Calculated properties

Compound  Space group  Functional  Result
MgRuGa  Pmmm  vdW-DF-C09  volume 18.2 Å³ per atom
C9H10N3O9Sm  P-1  r2SCAN+rVV10  in-plane conduction-band effective mass 7.9 m_e; electron effective mass mn* (density of states) 6.2 m_e; effective density of states at the conduction band edge at room temperature 3.9e+20 cm⁻³; energy difference between the first and second conduction bands 0.01 eV; hole effective mass mp* 9.0 m_e; in-plane effective mass of holes 6.1 m_e
MgCd3Te4  Amm2  r2SCAN+rVV10  volume 34.3 Å³ per atom
Al2O3  P2_1/c  r2SCAN+SOC  hole-band spin splitting 0.00 meV; valence-band spin-splitting constant 0.00 eV Å; spin-splitting energy ΔE (CB) 0.00 meV; SOC-induced spin-splitting parameter α (conduction band) 0.00 eV Å
Fr2K4Fe2O5  C2/m  r2SCAN+U  number of 3p electrons per potassium atom in filled states 5.9; occupied K 3p band centre relative to the VBM -13.45 eV; number of 3d electrons per iron atom in filled states 6.1; occupied Fe 3d band centre relative to the VBM -3.10 eV; number of 2p electrons per oxygen atom in filled states 5.3; occupied O 2p band centre relative to the VBM -1.84 eV
C10H8BrN3O2  P-1  r2SCAN+rVV10  bulk modulus B 13 GPa
LaNi4Zn  P-6m2  r²SCAN  unscreened Drude plasma energy 3.26 eV; lowest principal unscreened plasma frequency 2.89 eV; ħω of the lowest plasmon 8.94 eV; −ε1/ε2 at 633 nm 0.27; solar absorptance of an opaque sample 39 %; visible light transmittance of a 10 nm film 23 %
FeSi3O8  P2  r2SCAN+U  largest site-resolved magnetic moment 3.30 μB; magnetic polarization J 0.00 T; lowest energy among non-FM spin configurations, referenced to FM -2 meV per magnetic atom